Simulation summary

VLiCl₄ (P1̄, triclinic) by r²SCAN+U+rVV10 → magnetization M 0.00 μB/atom
Zr₂VSe₆ (P3̄1m, trigonal) by BEEF-vdW → magnetization M 0.12 μB/atom
USi3 (Pm-3m) by DFT-r2SCAN → magnetization M 0.00 μB/atom
HfO(NO₃)₂ (hafnium(IV) oxynitrate) (Immm, orthorhombic) by r²SCAN+rVV10 → magnetization M 0.00 μB/atom
PuRb₄O₄ (C2/m, monoclinic) by r²SCAN+rVV10 → magnetization M 0.00 μB/atom
UGdLiF₈ (I4̄, tetragonal) by r²SCAN+U (remark: the magnetic order is undecided) → magnetization M 0.45 μB/atom
InCdPS (Pmn2₁, orthorhombic) by r²SCAN+rVV10 → magnetization M 0.00 μB/atom
Ca3ZnSn2 (Pnma) by DFT-r2SCAN → magnetization M 0.04 μB/atom
VPd6Bi (P4/mmm) by DFT-r2SCAN → magnetization M 0.00 μB/atom
MgInAlSiO6 (R3) by DFT-r2SCAN → magnetization M 0.00 μB/atom
Nb₂Ca₃O₈ (Cmce, orthorhombic) by DFT-HSE06 → magnetization M 0.00 μB/atom
MnGa2O2F4 (P42/mnm) by DFT-r2SCAN → magnetization M 0.00 μB/atom
CoNbAs (Pnma, orthorhombic) by DFT-r2SCAN → magnetization M 0.27 μB/atom
thortveitite-type zinc pyrovanadate by DFT-HSE06 → magnetization M 0.00 μB/atom
UBC (uranium boron carbide) (Cmcm, orthorhombic) by DFT-r2SCAN → magnetization M 0.00 μB/atom
MnIr (P4/mmm, tetragonal) by BEEF-vdW → magnetization M 0.00 μB/atom